First-principles data

crystal  symmetry  method  result
Cs2BiWO4(PO4)  Ibca  r2SCAN  constant-volume heat capacity at 50 K 91 J/(mol K); constant-volume heat capacity at 100 K 151 J/(mol K); constant-volume heat capacity at 200 K 211 J/(mol K); constant-volume heat capacity at 298 K 246 J/(mol K); constant-volume heat capacity at 600 K 295 J/(mol K); constant-volume heat capacity at 1000 K 312 J/(mol K)
CuBe2GaS4  I-42m  r2SCAN  constant-volume heat capacity at 50 K 27.2 J/(mol K); constant-volume heat capacity at 100 K 71.2 J/(mol K); constant-volume heat capacity at 200 K 134.4 J/(mol K); constant-volume heat capacity at 298 K 163.2 J/(mol K); constant-volume heat capacity at 600 K 188.8 J/(mol K); constant-volume heat capacity at 1000 K 196.0 J/(mol K)
ZrPbTe  P4/nmm  PET-OMAD-S (machine-learned potential)  S(298.15 K) 126.15 J/(mol K)
Ba2Pd6GaAs  R-3m  r2SCAN  distance to the convex hull 31 meV atom⁻¹; energy of cohesion 4.15 eV per atom; density of states at the Fermi energy 0.14 per eV per atom; unrenormalized Sommerfeld coefficient γ_0 3.3 mJ/(mol K²); volumetric mass density 8.01 g/cc